PBEsol run on 1T-TiTe2 (P-3m1) finished: cell volume (3 atoms) = 76.17 Å³, volume per atom = 25.39 Å³
rev-vdW-DF2 run on Si2Sb2TeS5 (#1) finished: cell volume = 249.3 Å³, number of formula units Z = 1
PET-MAD-S 1.6 (machine-learned potential) run on YScAl4N6 (#6) finished: cell volume = 126.0 Å³, number of atoms in the cell = 12
PBE run on Ni2Si3 (P-3m1) finished: cell volume (5 atoms) = 64.52 Å³
PBE+D3(BJ) run on In2S2Se (#164) (remark: doubtful) finished: cell volume (5 atoms) = 135.3 Å³
PBEsol run on Cu2ZnSnSeTe3 (#8) finished: cell volume (Z = 2) = 425.1 Å³
r2SCAN+D3(BJ) run on 1T-TaS2 (#164) finished: cell volume = 57.95 Å³, number of atoms in the cell = 3, volume per atom = 19.32 Å³
MACE-MPA-0 (machine-learned potential) run on Hf3CN2 (#71) finished: cell volume = 142.2 Å³, number of atoms in the cell = 12